First-principles data

| Crystal | Symmetry | Case | Method | Remark | Result |
|---|---|---|---|---|---|
| BeHg4Se5 | I-4, no. 82 | under biaxial strain of +1% in the (001) plane | DFT-PBEsol | - | minimum optical phonon frequency ω_min at the Γ point (imaginary modes negative) 26.15 1/cm |
| RhCuAl4 | C2/m | - | DFT (r2SCAN) | - | ρ_calc 5.421 g/cm3; average nearest-neighbor distance 2.612 angstrom; a 8.581 angstrom; unit-cell edge length b 3.559 angstrom; length of lattice vector c 5.857 angstrom; lattice parameter β (conventional cell) 110.0 ° |
| Cu2ZnSiSe4 | I-42m, no. 121 | T = 300 K | DFT (r2SCAN) | - | wavenumber below which vibrational modes carry 50% of the heat current 30 1/cm; wavenumber below which vibrational modes carry 90% of the heat current 74 1/cm |
| CaCo3Rh3As4 | P-6m2, no. 187 | - | DFT (r2SCAN) | - | intraband plasma frequency 1.35 eV; root mean square (RMS) electron velocity on the Fermi surface 1.45 ×10⁵ m/s; resistivity–mean free path product (ρλ) 42.5 ×10⁻¹⁶ Ω m²; minimum unscreened plasma frequency 1.23 eV; largest intraband plasma frequency 1.56 eV; ρλ product along the best axis 34.3 ×10⁻¹⁶ Ω m² |
| ScInS3 | Cmc21, no. 36 | - | hybrid DFT (HSE06) | - | optical permittivity ε_opt 5.76; optical refractive index 2.40; birefringence δ 0.354; electronic zero-frequency reflectivity R(0) 0.170; electronic polarisability 17.1 Å³ per formula unit |
| Cd5S2Se2Te | Imm2 | - | AK13 | - | average electron effective mass 0.22 m0 |
| ilmenite-type LiNbO3 | R-3, no. 148 | Mn-for-Li substitution, defect formation energy minimized over growth conditions | r2SCAN with HSE06 band edges | further charges may be stable | energy of formation for net charge +6 with the electron chemical potential at the VBM -9.92 eV; energy of formation for net charge +5 with the electron chemical potential at the VBM -9.79 eV; energy of formation for net charge +4 with the electron chemical potential at the VBM -9.39 eV; energy of formation for net charge +3 with the electron chemical potential at the VBM -8.96 eV; energy of formation for net charge +2 with the electron chemical potential at the VBM -6.69 eV; energy of formation for net charge +1 with the electron chemical potential at the VBM -4.03 eV |
| Sc3As2Se | P63/mmc, no. 194 | +3% [0001] uniaxial strain | hybrid DFT (HSE06) | - | electronic DOS in a window of about ±0.4 eV centered on the Fermi energy 0.263 states/eV per atom |
| BiSnSbO6 | P312, no. 149 | N-for-O substitution | r2SCAN with HSE06 band edges | - | emission linewidth at 300 K for electron capture by the 0 charge state 0.61 eV |
| ScMgIrCu | F-43m, no. 216 | - | DFT (r2SCAN) | - | density of states at the Fermi level 0.52 per eV per atom |
| ordered Ta0.5Nb1.5Ni | Amm2, no. 38 | - | DFT (r2SCAN) | - | volume 15.4 Å³/atom |
| C5H3Br2N | Pnma | - | r2SCAN+rVV10 | - | computed minimum direct band gap 3.80 eV |